Simulation summary

Within r2SCAN+rVV10, C₂₄H₃₄Cl₂N₄NiO₄P₂S₄ (#2) is found to have a unit cell volume (75 atoms) of 804.8 Å³.
Y₂Sc₂GaN₅ (#71) was studied in r2SCAN+rVV10, where its volume of the unit cell equals 247.9 Å³ and its number of atoms in the cell equals 20.
Within r2SCAN+rVV10, C21H25NO6 (P1) is found to have a unit cell volume (Z = 1) of 475.4 Å³.
Rh₃In (#194) was studied in LDA, where its unit cell volume equals 116.5 Å³, its number of formula units Z equals 2 and its volume per atom equals 14.56 Å³.
Ti3Au (P4/mmm) was studied in r2SCAN, where its volume of the conventional unit cell (4 atoms) equals 68.09 Å³.
SrNi (Cmcm) was studied in r2SCAN, where its unit cell volume equals 206.5 Å³, its number of atoms in the cell equals 8 and its volume per atom equals 25.81 Å³.
ordered Hg₀.₆₂₅Zn₀.₃₇₅S₀.₁₂₅Se₀.₈₇₅ (#160) was studied in Stillinger-Weber (force field), where its unit cell volume (hexagonal axes) equals 1229 Å³ and its number of atoms in the cell equals 48.
BaCoAsO₆ (#149) was studied in SOGGA, where its unit-cell volume equals 119.0 Å³, its number of formula units Z equals 1 and its volume per atom equals 13.22 Å³.
GaSc₂Au (#225) was studied in HSE06, where its cell volume V equals 310.0 Å³ and its number of formula units Z equals 4.
Within r2SCAN, FeGaSn (#70) is found to have a unit cell volume of 862.6 Å³ and a number of atoms in the cell of 48.
Within MACE-MPA-0 (machine-learned potential), PbAl₂HfO₆ (#121) is found to have a unit cell volume of 214.1 Å³ and a number of formula units Z of 2.
Cr₇Ge (#200) was studied in HSE06, where its cell volume (8 atoms) equals 91.41 Å³.
Within PET-OMat-S (machine-learned potential), CoPtAl₂ (#123) is found to have a unit cell volume of 52.92 Å³ and a number of formula units Z of 1.
Within r2SCAN+D3(BJ), orthorhombic silicon diselenide (#72) is found to have a unit cell volume of 335.6 Å³ and a number of formula units Z of 4.
ordered GaP₀.₂Sb₀.₈ (#160) was studied in PBE, where its unit cell volume (hexagonal axes) equals 843.5 Å³ and its number of atoms in the cell equals 30.
ScZrP₂ (#166) was studied in SG4, where its volume of the conventional unit cell (hexagonal axes, 12 atoms) equals 214.6 Å³.
Within r2SCAN, SrGaPbH (#156) is found to have a unit cell volume (4 atoms) of 91.84 Å³ and a volume per atom of 22.96 Å³.
Within PBEsol, ordered GeS₀.₄Te₀.₆ (#8) is found to have a cell volume V of 466.0 Å³ and a number of atoms in the cell of 20.
Within PET-OMAD-S (machine-learned potential), CaTiIrAl (P4/nmm) is found to have a unit-cell volume of 134.8 Å³ and a number of atoms in the cell of 8.
Y3Ga3V2O12 (Ia-3d) was studied in r2SCAN, where its volume of the unit cell equals 1875 Å³ and its number of formula units Z equals 8.
Within r2SCAN, MgPtZn₃ (#63) is found to have a volume of the conventional unit cell (20 atoms) of 323.6 Å³ and a volume per atom of 16.18 Å³.
PtBiAs (#198) was studied in PBEsol, where its volume of the unit cell equals 256.5 Å³ and its number of formula units Z equals 4.
Within r2SCAN, SrLaSi₂ (#38) is found to have a unit cell volume of 212.7 Å³, a number of atoms in the cell of 8 and a volume per atom of 26.59 Å³.
Within PBE, wurtzite cadmium sulfide (#186) is found to have a unit cell volume of 103.6 Å³, a number of formula units Z of 2 and a volume per atom of 25.89 Å³.